First-principles data

With r²SCAN, we obtain for ReOs2 (Cmcm) a heat of formation of -0.09 eV/atom. Calculations on V2BaTeO8 (P21/c, #14) with r²SCAN yield a formation energy relative to the convex hull of 3 meV per atom, a cohesive energy of the solid of 5.43 eV/atom, a mass density of 4.55 g/cm3 and an E_form (SOC) of -2.397 eV/atom. With r²SCAN, we obtain for Ga4Au9Ag2 (P-3m1, #164) a CIELAB lightness L* of 89, an a* of 1, a b* of 8 and a CIELAB chroma of 8. With PBEsol, we obtain for SrAg2GaGe (Imm2) a bulk elastic modulus of 67 GPa. With r²SCAN, we obtain for Ca3BO3As (P63/mmc, #194) (at 600 K) a 50% thermal conductivity accumulation frequency of 69 cm⁻¹ and a 90% thermal conductivity accumulation frequency of 203 cm⁻¹. Calculations on Ba2Ag2In (Immm) with OFR2 yield a heat of formation of -0.35 eV/atom. Calculations on MoZr2CuN4 (C2, #5) with r²SCAN yield an average volume per atom of 12.4 Å^3/atom. With r2SCAN shifted to the HSE06 gap, we obtain for PdCaP2O7 (Imma, #74) a calculated blueshift of the absorption onset from the bandgap of 2.27 eV, a direct absorption onset at α = 10 μm⁻¹ of 5.12 eV, a direct contribution to the absorption coefficient at 589 nm of 0.00 per μm and an ideal solar cell efficiency for a 0.5 μm thick absorber with direct absorption only of 0.6 %. With OFR2, we obtain for FeCo4Al5 (P4/mmm) a net magnetic moment μ of 0.02 Bohr magnetons per atom. Calculations on PtPdF6 (P21/c, #14) (at 300 K) with r²SCAN yield a κL,a of 6.9 W m-1 K-1, a κ_lat (b axis) of 7.9 W m-1 K-1 and a lattice thermal conductivity along the c axis of 7.1 W m-1 K-1. Calculations on AuTl2AsSe4 (C2, #5) with r2SCAN+rVV10 yield a minimum As–Se interatomic distance of 2.32 Å, a minimum Au–Se interatomic distance of 2.43 Å, a minimum Tl–Au interatomic distance of 3.14 Å and a minimum Tl–Se interatomic distance of 3.23 Å. With r²SCAN, we obtain for dicalcium magnesium disilicate (P21/c, #14) a formation energy relative to the convex hull of 20 meV per atom, a cohesive energy of the solid of 6.15 eV/atom and a mass density of 3.07 g/cm3. In the lab, Ca2MgSi2O7 (akermanite, P-421m) shows a density of 2.94 g/cm³ (from specific gravity).